DFT results

Task: estimate the r²SCAN result for ScRuH3 (No. 36).
Answer: E_form -0.52 eV atom⁻¹

Q: What does r²SCAN+rVV10 give for SrAuScTe3 (No. 11)?
A: The E_form is -1.27 eV atom⁻¹.

Q: What does r²SCAN+rVV10 give for C8H6O5Zn (No. 29)?
A: The E_form is -0.62 eV atom⁻¹.

Task: estimate the r²SCAN+D3(BJ) result for MgHgZn3Te5 (R3m) (remark: doubtful: it includes the strain energy of another functional's geometry).
Answer: E_form -0.54 eV atom⁻¹